Calculated properties

formula  space group  case  functional  remark  result
orthorhombic silver aluminium oxide  -  point defect Ti_Al  HSE  -  charge-state transition level (0/+) referenced to the VBM 2.32 eV; charge-state transition level (0/+) under the CBM 0.07 eV
silver zinc aluminum selenide (AgZn2AlSe4)  No. 121  point defect Zn_Ag  r2SCAN with HSE06 band edges  -  charge-state transition level (0/+) referenced to the VBM 2.19 eV; charge-state transition level (0/+) under the CBM 0.02 eV
SbPO4  P21/m  interstitial H  r2SCAN+rVV10 with HSE06 band edges  -  charge-state transition level (-/+) referenced to the VBM 3.31 eV; charge-state transition level (-/+) under the CBM 2.15 eV
orthorhombic yttrium tungstate  No. 60  point defect H_i  DD-RSH-CAM  -  charge-state transition level (0/+) referenced to the VBM 5.97 eV; charge-state transition level (0/+) under the CBM 2.98 eV; charge-state transition level (-/0) referenced to the VBM 7.00 eV; charge-state transition level (-/0) under the CBM 1.95 eV
CaGeSiO5  No. 15  point defect Al_Si  r2SCAN with HSE06 band edges  further charges may be stable  charge-state transition level (-/0) referenced to the VBM 1.41 eV; charge-state transition level (-/0) under the CBM 4.31 eV
bismuth tungsten oxide (Bi6WO12)  No. 148  point defect H_i  HSE  further charges may be stable  charge-state transition level (-/+) referenced to the VBM 2.91 eV; charge-state transition level (-/+) under the CBM 0.42 eV
Zn2SeS  No. 115  point defect V_Zn  HSE  further charges may be stable  charge-state transition level (0/2+) referenced to the VBM 0.27 eV; charge-state transition level (0/2+) under the CBM 2.49 eV; charge-state transition level (-/0) referenced to the VBM 0.87 eV; charge-state transition level (-/0) under the CBM 1.88 eV; charge-state transition level (2-/-) referenced to the VBM 1.05 eV; charge-state transition level (2-/-) under the CBM 1.71 eV
Sr3GeO  Pnma  Tm on Sr's site, site 4c at 0.01 0.25 0.06  r2SCAN+rVV10 with HSE06 band edges  further charges may be stable; 4f levels left out  charge-state transition level (0/+) referenced to the VBM 0.73 eV; charge-state transition level (0/+) under the CBM 0.01 eV
xenotime erbium(III) phosphate  -  point defect Hf_Er  HSE  4f levels left out  charge-state transition level (0/+) referenced to the VBM 5.95 eV; charge-state transition level (0/+) under the CBM 2.13 eV; charge-state transition level (3-/2-) referenced to the VBM 7.28 eV; charge-state transition level (3-/2-) under the CBM 0.80 eV
KAgO  I4/mmm  interstitial H  DD-RSH-CAM  -  charge-state transition level (0/+) referenced to the VBM 3.37 eV; charge-state transition level (0/+) under the CBM 0.89 eV; charge-state transition level (-/0) referenced to the VBM 3.59 eV; charge-state transition level (-/0) under the CBM 0.66 eV
cubic BAs  F-43m  vacancy of As next to interstitial H  r²SCAN  v_As–H_i(0) can rearrange into a lower defect; v_As–H_i(-1) can rearrange into a lower defect; v_As–H_i can rearrange into a lower defect  charge-state transition level (-/0) referenced to the VBM 0.62 eV
barium metasilicate  No. 166  point defect N_O, at (0.5, 0, 0) on a 9e lattice site  HSE  -  charge-state transition level (0/+) referenced to the VBM 0.94 eV; charge-state transition level (0/+) under the CBM 4.37 eV; charge-state transition level (-/0) referenced to the VBM 1.65 eV; charge-state transition level (-/0) under the CBM 3.66 eV
hexagonal lanthanum sesquioxide  -  V_O–V_La  r²SCAN  v_La–v_O(-5) may not be converged  charge-state transition level (5-/3-) referenced to the VBM 4.42 eV
amorphous SiO2  -  point defect Ca_Si, mean of the individual site values  HSE  this method failed its lab check; a learned potential made the glass; HSE06 spreads holes too much in silica  charge-state transition level (-/0) referenced to the VBM 3.24 eV; charge-state transition level (-/0) under the CBM 4.25 eV; charge-state transition level (2-/-) referenced to the VBM 3.65 eV; charge-state transition level (2-/-) under the CBM 3.85 eV; charge-state transition level (2-/0) referenced to the VBM 3.45 eV; charge-state transition level (2-/0) under the CBM 4.05 eV
HfZrO4  P21  S on O's site, site 2a at 0.43 0.14 0.37  HSE  further charges may be stable  charge-state transition level (2-/-) referenced to the VBM 5.43 eV; charge-state transition level (2-/-) under the CBM 0.30 eV
BiScS3  P21/m  S vacancy, site 2e at 0.73 0.25 0.97  DD-RSH-CAM  further charges may be stable  charge-state transition level (0/2+) referenced to the VBM 0.93 eV; charge-state transition level (0/2+) under the CBM 1.08 eV
NaVO2F2  No. 4  point defect F_O, site at 0.41 0.51 0.86, multiplicity 2, Wyckoff letter a  HSE  further charges may be stable  charge-state transition level (0/+) referenced to the VBM 2.65 eV; charge-state transition level (0/+) under the CBM 1.21 eV
amorphous Al2O3  -  point defect Sn_Al, mean of the individual site values  r²SCAN  the same calculation in HSE06 failed its lab check; a learned potential made the glass  charge-state transition level (0/+) referenced to the VBM 2.52 eV; charge-state transition level (-/0) referenced to the VBM 2.19 eV; charge-state transition level (-/+) referenced to the VBM 2.36 eV
Ag2GaBS4  No. 82  point defect Si_Ga  r2SCAN with HSE06 band edges  -  charge-state transition level (-/+) referenced to the VBM 2.04 eV; charge-state transition level (-/+) under the CBM 0.78 eV
2H-barium nickel trioxide  No. 194  point defect V_Ba  r2SCAN with HSE06 band edges  -  charge-state transition level (2-/2+) referenced to the VBM 0.73 eV; charge-state transition level (2-/2+) under the CBM 2.52 eV
CdZnSe2  Pmn21  Se on Zn's site  HSE  -  charge-state transition level (+/2+) referenced to the VBM 0.01 eV; charge-state transition level (+/2+) under the CBM 1.84 eV; charge-state transition level (0/+) referenced to the VBM 0.29 eV; charge-state transition level (0/+) under the CBM 1.56 eV; charge-state transition level (2-/0) referenced to the VBM 1.53 eV; charge-state transition level (2-/0) under the CBM 0.32 eV
BaMgAsF  No. 129  point defect O_F  HSE  -  charge-state transition level (-/0) referenced to the VBM 0.09 eV; charge-state transition level (-/0) under the CBM 2.11 eV
o'-phosphoric anhydride  -  point defect F_O, Wyckoff site 4c, atomic coordinates 0.14, 0.25, 0.66  r2SCAN+rVV10 with HSE06 band edges  -  charge-state transition level (-/+) referenced to the VBM 4.51 eV; charge-state transition level (-/+) under the CBM 2.92 eV
CuAu-ordered InGaP2  P-4m2  Cr on Ga's site  HSE  -  charge-state transition level (0/+) referenced to the VBM 0.07 eV; charge-state transition level (0/+) under the CBM 1.69 eV; charge-state transition level (-/0) referenced to the VBM 0.72 eV; charge-state transition level (-/0) under the CBM 1.04 eV